With r2SCAN, we obtain for Ga₂Ti₂O₇ (I4/m, tetragonal) a bulk elastic modulus of 172 GPa.
Calculations on Sc6Ti7N12 (R-3) with r2SCAN yield a bulk elastic modulus of 236 GPa.
When Si (Fd-3m) is measured, the bulk modulus is 99 GPa (experimental reference value). Calculations on diamond cubic Si (Fd-3m) (on the r2SCAN structure) with RPA yield a bulk elastic modulus of 98 GPa.
With r2SCAN, we obtain for NbVPd₄ (Pmmm, orthorhombic) a bulk elastic modulus of 192 GPa.
Calculations on ErAl₂Ge₂ (P3̄m1, trigonal) with r2SCAN yield a bulk elastic modulus of 80 GPa.
Calculations on L21 ScNi₂Ga with r2SCAN yield a bulk elastic modulus of 147 GPa.
With PBEsol, we obtain for MgCd₄Te₅ (R3m, rhombohedral) a bulk elastic modulus of 40 GPa.
With r2SCAN, we obtain for VMn₂Pd₃ (Amm2, orthorhombic) a bulk elastic modulus of 138 GPa.
With r2SCAN, we obtain for MgB2C6 (F222) a bulk elastic modulus of 154 GPa.
Calculations on EuAl₂Ge₂ (P3̄m1, trigonal) with r2SCAN yield a bulk elastic modulus of 63 GPa.
With r²SCAN+rVV10, we obtain for NaRhO₂ (P6₃/mmc, hexagonal) a bulk elastic modulus of 140 GPa.
Calculations on Cs₂Mo₇O₂₂ (C2/c, monoclinic) with r2SCAN yield a bulk elastic modulus of 23 GPa.
Calculations on EuIrP (P2₁3, cubic) with r2SCAN yield a bulk elastic modulus of 117 GPa.
Calculations on BiIn₃S₄ (Cc, monoclinic) with r²SCAN+rVV10 yield a bulk elastic modulus of 37 GPa.
With r2SCAN, we obtain for Pt₄Cu₅Al (P1̄, triclinic) a bulk elastic modulus of 203 GPa.
Calculations on BaErCuSe₃ (Cmcm, orthorhombic) with r²SCAN+rVV10 yield a bulk elastic modulus of 55 GPa.